Simulation summary

## Pd2Ta (Immm)
r²SCAN results
magnetic moment: 0.00 μB per formula unit

## alpha-Zn2BaAs2 (Pnma)
HSE06 results
total magnetic moment per formula unit: 0.00 μB

## CrTiSb2 (P-3m1)
r²SCAN results
remark: doubtful; another spin order may be lower
total magnetization: 1.89 μB per formula unit

## Hg2Ti9B16 (P-3m1)
r²SCAN results
total magnetization: 0.00 μB per formula unit